Computed values

crystal, space group, system, functional, remark, result
KTi3N4, "R-3m, no. 166", -, r2SCAN, -, theoretical density 4.45 g/cm^3; cohesion energy 5.79 eV per atom; D(E_F) 0.30 per eV per atom
CdAlSbTe, "R3m, no. 160", "Sb antisite on the Te site (Sb_Te), in the growth limit that most favours this defect", r2SCAN+rVV10 with HSE06 band edges, -, "formation energy (charge 0, Fermi level at VBM) 0.92 eV; formation energy (charge -1, Fermi level at VBM) 1.10 eV"
STAS (Sr3Al3TaSi2O14), -, -, r2SCAN, -, energy separation between the two highest valence bands 0.03 eV
Ag2HgSiSe3Te, "Cm, no. 8", -, PBEsol, without LO-TO splitting, highest optical phonon frequency at Γ 391 cm^-1
Ba2CaCu2ZnO6, P4/mmm, at 300 K, r2SCAN, -, lattice thermal conductivity along the a axis within a single 100 nm grain 3.6 W/mK; grain-interior phonon thermal conductivity parallel to b at 100 nm grain size 3.6 W/mK; lattice thermal conductivity along the c axis within a single 100 nm grain 1.2 W/mK
In2TaNbN4, P-6m2, "neutral C interstitial, 32-atom cell", r2SCAN, -, maximum host-atom displacement 0.703 angstrom
NiPd5Zn6, "Cmmm, no. 65", -, r2SCAN, -, number of 3d electrons per nickel atom in filled states 9.1; occupied Ni 3d band center relative to the Fermi level -1.60 eV; number of 4d electrons per palladium atom in filled states 9.6; occupied Pd 4d band center relative to the Fermi level -3.42 eV; number of 3d electrons per zinc atom in filled states 10; occupied Zn 3d band center relative to the Fermi level -7.51 eV
silicon(IV) oxide (SiO2), "I41/amd, no. 141", anatase polymorph as input, non-SCC DFTB (tight binding), -, structural energy difference relative to the I41/amd form 303.9 meV per atom
B11 ZrAg, -, -, r2SCAN, -, ρ × λ (worst axis) 26.1 ×10⁻¹⁶ Ω m²
MgCrRh2, "Fm-3m, no. 225", -, r2SCAN, -, formation enthalpy -0.31 eV per atom
La2PdSb2, P63mc, -, HSE06, -, computed band gap E_g 0.00 eV
karrooite (MgTi2O5), Cmcm, interstitial O, HSE06, -, charge-state transition level (+3/+2) referenced to the VBM 0.49 eV; charge-state transition level (+3/+2) under the CBM 4.00 eV; charge-state transition level (+2/+1) referenced to the VBM 1.07 eV; charge-state transition level (+2/+1) under the CBM 3.41 eV; charge-state transition level (+1/0) referenced to the VBM 1.29 eV; charge-state transition level (+1/0) under the CBM 3.19 eV